[r²SCAN] Na5Zr2F13 (C2/m): E_hull = 0.0 meV atom⁻¹, cohesive energy E_c = 5.00 eV per atom, density = 3.42 g/cm³
[r²SCAN+rVV10] Cs3Na3CdBr8 (No. 166): E_hull = 63 meV atom⁻¹, cohesive energy E_c = 2.97 eV per atom, density = 3.80 g/cm³
[r²SCAN+rVV10] CsNaPtCl6 (No. 149): E_hull = 89 meV atom⁻¹, cohesive energy E_c = 3.16 eV per atom, density = 3.23 g/cm³, heat of formation with spin-orbit effects included = -1.404 eV per atom
[r²SCAN] Na3PS3 (No. 198): E_hull = 26 meV atom⁻¹, cohesive energy E_c = 3.25 eV per atom, density = 2.14 g/cm³
[r²SCAN] Ba3Rh(CN)3 (P63/m): E_hull = 0.0 meV atom⁻¹, cohesive energy E_c = 5.62 eV per atom, density = 4.55 g/cm³
[r²SCAN] K4V2O3(SO4)4 (No. 2): E_hull = 0.0 meV atom⁻¹, cohesive energy E_c = 4.69 eV per atom, density = 2.60 g/cm³
[r²SCAN+U] AgMnF6 (No. 2): E_hull = 0.0 meV atom⁻¹, density = 4.53 g/cm³
[r²SCAN+U+rVV10] KSrMnBr5 (C2/c): E_hull = 80 meV atom⁻¹, density = 3.34 g/cm³
[r²SCAN+rVV10] Cs2Hg2UTe4 (No. 10): E_hull = 1 meV atom⁻¹, cohesive energy E_c = 3.00 eV per atom, density = 6.74 g/cm³
[r²SCAN+rVV10] K2CuRhBr6 (No. 225): E_hull = 47 meV atom⁻¹, cohesive energy E_c = 3.11 eV per atom, density = 4.55 g/cm³
[r²SCAN+rVV10] Zn2(O2)F4 (C2/m): E_hull = 92 meV atom⁻¹, cohesive energy E_c = 3.47 eV per atom, density = 3.28 g/cm³
[r²SCAN+U] Rb4NpI7 (No. 12): E_hull = 61 meV atom⁻¹, density = 3.59 g/cm³
[r²SCAN+U+rVV10] RbCdVCl6 (C2): E_hull = 34 meV atom⁻¹, density = 2.92 g/cm³
[r²SCAN] NaLi2SbCl6 (No. 146): E_hull = 28 meV atom⁻¹, cohesive energy E_c = 3.09 eV per atom, density = 2.65 g/cm³, heat of formation with spin-orbit effects included = -1.632 eV per atom
[r²SCAN] NaSi2N3 (Cmc21): E_hull = 0.0 meV atom⁻¹, cohesive energy E_c = 5.35 eV per atom, density = 3.18 g/cm³
[r²SCAN] Y2VO4(PO4) (No. 119): E_hull = 6 meV atom⁻¹, cohesive energy E_c = 6.54 eV per atom, density = 4.23 g/cm³
[r²SCAN+rVV10] Tl3La3ZrS8 (No. 166): E_hull = 63 meV atom⁻¹, cohesive energy E_c = 5.09 eV per atom, density = 5.21 g/cm³, heat of formation with spin-orbit effects included = -1.701 eV per atom
[r²SCAN+rVV10] Tm2S2ICl (No. 25) (remark: 4f levels left out): E_hull = 7 meV atom⁻¹, density = 5.42 g/cm³, heat of formation with spin-orbit effects included = -2.295 eV per atom
[r²SCAN+rVV10] LuGeTe3 (No. 162): E_hull = 0.0 meV atom⁻¹, cohesive energy E_c = 4.05 eV per atom, density = 6.41 g/cm³, heat of formation with spin-orbit effects included = -0.812 eV per atom
[r²SCAN] RbEuMo2O8 (No. 126): E_hull = 0.0 meV atom⁻¹, cohesive energy E_c = 5.56 eV per atom, density = 4.92 g/cm³
[r²SCAN+rVV10] C11H12N2O3S (No. 2): E_hull = 168 meV atom⁻¹, cohesive energy E_c = 4.90 eV per atom, density = 1.54 g/cm³
[r²SCAN+rVV10] Cs2PtCl3F (No. 38): E_hull = 54 meV atom⁻¹, cohesive energy E_c = 3.61 eV per atom, density = 4.44 g/cm³, heat of formation with spin-orbit effects included = -1.816 eV per atom
[r²SCAN+rVV10] LiAu3ZrTe4 (No. 215): E_hull = 55 meV atom⁻¹, cohesive energy E_c = 3.75 eV per atom, density = 7.77 g/cm³, heat of formation with spin-orbit effects included = -0.513 eV per atom
[r²SCAN] Cu4ZrSe4 (No. 121): E_hull = 53 meV atom⁻¹, cohesive energy E_c = 4.08 eV per atom, density = 5.86 g/cm³
[r²SCAN+rVV10] KAcSe4 (No. 125): E_hull = 25 meV atom⁻¹, cohesive energy E_c = 4.01 eV per atom, density = 5.39 g/cm³, heat of formation with spin-orbit effects included = -1.413 eV per atom
[r²SCAN] beta-NaFeO2-type zinc germanium dinitride: E_hull = 0.0 meV atom⁻¹, cohesive energy E_c = 4.07 eV per atom, density = 6.07 g/cm³
[r²SCAN+U] Rb3PuBr6 (No. 14): E_hull = 14 meV atom⁻¹, density = 4.00 g/cm³
[r²SCAN+U] MgFe3Cr2V(PO4)6 (No. 1): E_hull = 99 meV atom⁻¹, density = 3.40 g/cm³
[r²SCAN+rVV10] Cs3AlP2 (No. 14): E_hull = 1 meV atom⁻¹, cohesive energy E_c = 2.84 eV per atom, density = 3.62 g/cm³
[r²SCAN] Ba(SeH)F (No. 38): E_hull = 28 meV atom⁻¹, cohesive energy E_c = 4.11 eV per atom, density = 4.57 g/cm³
[r²SCAN] Hf(P2S6)2 (No. 88): E_hull = 7 meV atom⁻¹, cohesive energy E_c = 3.77 eV per atom, density = 2.84 g/cm³, heat of formation with spin-orbit effects included = -0.509 eV per atom
[r²SCAN] CsLiTiO3 (No. 63): E_hull = 31 meV atom⁻¹, cohesive energy E_c = 5.29 eV per atom, density = 3.85 g/cm³